Simulation summary

| formula | space group | method | result |
|---|---|---|---|
| Ge4S2Se5Te | P3m1, trigonal | rVV10 | conventional cell volume 283.1 Å³; number of formula units Z 1 |
| barium arsenide Ba4As | Cm, monoclinic | r²SCAN+rVV10 | conventional cell volume (Z = 2) 499.4 Å³ |
| PbSiGe2 | Amm2, orthorhombic | DFT (r2SCAN) | conventional cell volume 417.6 Å³; number of atoms in the cell 16 |
| palladium germanide Pd2Ge | P4/nmm, tetragonal | PET-OMat-S (machine-learned potential) | conventional cell volume (Z = 2) 95.33 Å³ |
| AlB3N2P2 | P3m1, trigonal | GFN1-xTB (tight binding) | conventional cell volume (Z = 1) 80.78 Å³ |
| silver indium lead antimonide Ag3In3PbSb | Pm, monoclinic | PET-MAD-S 1.6 (machine-learned potential) | conventional cell volume 195.2 Å³; number of formula units Z 1 |
| hafnium germanide Hf2Ge | I4/mcm, tetragonal | hybrid DFT (HSE06) | conventional cell volume 232.0 Å³; number of atoms in the cell 12 |
| MoSeS | P-3m1, trigonal | r²SCAN+D4 | conventional cell volume 117.9 Å³; number of formula units Z 2; volume per atom 19.65 Å³ |
| TiN | P63/mmc | DFT (r2SCAN) | conventional cell volume (Z = 2) 44.48 Å³; volume per atom 11.12 Å³ |
| HgVSbI6 | P312 | r²SCAN+U+rVV10 | conventional cell volume (Z = 1) 339.4 Å³ |
| Be3Ga | P-6m2 | DFT (r2SCAN) | conventional cell volume (4 atoms) 44.40 Å³ |
| GaAlPN | P3m1, trigonal | DFT (r2SCAN) | conventional cell volume 62.00 Å³; number of atoms in the cell 4; volume per atom 15.50 Å³ |
| barium bismuth vanadium oxide Ba2BiV3O11 | P21/c, monoclinic | DFT (r2SCAN) | conventional cell volume 1065 Å³; number of atoms in the cell 68; volume per atom 15.66 Å³ |
| LiSbF6 | Fm-3m | DFT (r2SCAN) | conventional cell volume (Z = 4) 475.2 Å³; volume per atom 14.85 Å³ |
| 2H delafossite AlAuO2 | - | DFT (PBEsol) | conventional cell volume 88.77 Å³; number of atoms in the cell 8; volume per atom 11.10 Å³ |
| tetragonal CsO2 | I4/mmm | PBE+D3 | conventional cell volume 141.5 Å³; number of atoms in the cell 6 |
| Cu4AuZn intermetallic | P21/m, monoclinic | DFT (r2SCAN) | conventional cell volume (12 atoms) 153.8 Å³; volume per atom 12.82 Å³ |
| Nb2Fe3Sn2 intermetallic | R3m, rhombohedral | DFT (r2SCAN) | conventional cell volume (hexagonal axes, 21 atoms) 326.0 Å³; volume per atom 15.52 Å³ |
| barium tungsten fluoride BaWF6 | P312, trigonal | r²SCAN+SOC | conventional cell volume 154.4 Å³; number of atoms in the cell 8 |
| indium gallium selenide InGaSe2 | P-6m2, hexagonal | MACE-MPA-0+D3(BJ) (machine-learned potential) | conventional cell volume (8 atoms) 216.3 Å³ |
| barium palladium oxide BaPdO3 | P63mc, hexagonal | DFT (r2SCAN) | conventional cell volume (Z = 2) 150.9 Å³ |
| Au3Cd2AsO6 | C2/m, monoclinic | MACE-MPA-0 (machine-learned potential) | conventional cell volume (Z = 2) 357.7 Å³ |
| KTa(PO4)2 | C2/m, monoclinic | DFT (r2SCAN) | conventional cell volume (Z = 2) 360.2 Å³ |
| lead zirconium oxide PbZrO4 | Pnc2, orthorhombic | DFT (r2SCAN) | conventional cell volume 156.4 Å³; number of formula units Z 2 |